{"formula": "K3BP2", "sg": "C2/c", "xc": "WC", "volume of the unit cell (Z = 4) [Å³]": 672.5, "volume per atom [Å³]": 28.02}
{"formula": "La2Pu2O7", "sg": "Fd-3m", "xc": "r2SCAN+U", "conventional cell volume [Å³]": 1388, "number of formula units Z": 8}